tetragonal Mo3 Ta4 (space group I4/mmm, #139) by PET-OMat-S (machine-learned potential) -> unit cell volume 238.4 Å³, number of atoms in the cell 14
orthorhombic Ag2 Ba1 P4 (space group Fddd, #70) by DFT-PBEsol -> unit cell volume 1215 Å³, number of formula units Z 8
orthorhombic Ge2 Ni5 (space group Cccm, #66) by DFT (r2SCAN) -> unit cell volume (28 atoms) 323.7 Å³
monoclinic C14H19NO2 (space group P2_1, #4) by r2SCAN+rVV10 -> unit cell volume 625.0 Å³, number of atoms in the cell 72
rhombohedral Cd2 Pd3 Si1 (space group R-3m, #166) by DFT (r2SCAN) -> unit cell volume (hexagonal axes, Z = 3) 296.1 Å³
monoclinic Ge3 Sc1 Si3 Y1 (space group C2/m, #12) by PET-OMat-S (machine-learned potential) -> unit cell volume (Z = 4) 606.4 Å³, volume per atom 18.95 Å³
β-Mg3As2 (space group P-3m1) by DFT (r2SCAN) -> unit cell volume (Z = 1) 105.5 Å³, volume per atom 21.11 Å³
tetragonal Mn1 O2 Ra1 (space group P4_12_12, #92) by r2SCAN+U -> unit cell volume (Z = 4) 288.6 Å³